crystal & symmetry & theory & result \\
\hline
Cs$_2$F$_6$Si & P$\bar{3}$m1, no. 164 & r2SCAN & volume of the unit cell 156.8 Å³; number of formula units Z 1 \\
zinc blende HgSe & - & PET-OMat-S (machine-learned potential) & volume of the unit cell (Z = 4) 246.6 Å³ \\